Q: What does r²SCAN give for PtSnYb (P-62m, No. 189)?
A: The shear modulus G is 32.4 GPa, the E-modulus is 87.9 GPa, the transverse contraction ratio is 0.36, the ρ is 12.5 g/cc, the bulk modulus under hydrostatic loading is 99.7 GPa and the universal anisotropy index A^U is 2.4.

Task: estimate the r²SCAN result for double perovskite MgO6Sr2U.
Answer: shear modulus G 58 GPa and E-modulus 149 GPa

Q: What does r2SCAN+U+rVV10 give for CuCo4O5 (P-1)?
A: The shear modulus G is 74 GPa and the E-modulus is 197 GPa.

Q: What does r2SCAN+rVV10 give for YIn3Te4 (R-3m)?
A: The shear modulus G is 16.8 GPa, the E-modulus is 43.8 GPa, the transverse contraction ratio is 0.30, the ρ is 6.19 g/cc, the bulk modulus under hydrostatic loading is 37.2 GPa and the universal anisotropy index A^U is 0.93.

Task: estimate the r²SCAN result for Ge6Ho4Ir7 (Im-3m, No. 229).
Answer: shear modulus G 108 GPa, E-modulus 268 GPa, transverse contraction ratio 0.25, ρ 14 g/cc, bulk modulus under hydrostatic loading 177 GPa and universal anisotropy index A^U 0.03

Q: What does r²SCAN give for N4TaZr3 (R-3m, No. 166)?
A: The shear modulus G is 161 GPa, the E-modulus is 406 GPa, the transverse contraction ratio is 0.26, the ρ is 9.10 g/cc, the bulk modulus under hydrostatic loading is 283 GPa and the universal anisotropy index A^U is 0.58.

Q: What does r²SCAN give for Sr3Hf2O7 (Cmc21)?
A: The shear modulus G is 72 GPa and the E-modulus is 185 GPa.

Task: estimate the r²SCAN result for AgMg5Ni4 (P4/mmm, No. 123).
Answer: shear modulus G 46.6 GPa, E-modulus 119 GPa, transverse contraction ratio 0.28, ρ 5.28 g/cc, bulk modulus under hydrostatic loading 88.7 GPa and universal anisotropy index A^U 1.3

Q: What does r²SCAN give for Ni4P2Ta (P42/mnm, No. 136)?
A: The shear modulus G is 90.0 GPa, the E-modulus is 240 GPa, the transverse contraction ratio is 0.33, the ρ is 9.85 g/cc, the bulk modulus under hydrostatic loading is 236 GPa and the universal anisotropy index A^U is 0.14.

Task: estimate the r²SCAN result for HoIr2Si2 (I4/mmm).
Answer: shear modulus G 115 GPa, E-modulus 288 GPa, transverse contraction ratio 0.25, ρ 12.4 g/cc, bulk modulus under hydrostatic loading 193 GPa and universal anisotropy index A^U 0.16

Task: estimate the r²SCAN result for Sc5Co4In (P4/mmm).
Answer: shear modulus G 59.8 GPa, E-modulus 147 GPa, transverse contraction ratio 0.23, ρ 5.62 g/cc, bulk modulus under hydrostatic loading 91.0 GPa and universal anisotropy index A^U 0.08

Task: estimate the r²SCAN result for RhIr (C2/m).
Answer: shear modulus G 203 GPa, E-modulus 505 GPa, transverse contraction ratio 0.25, ρ 17.6 g/cc, bulk modulus under hydrostatic loading 330 GPa and universal anisotropy index A^U 0.23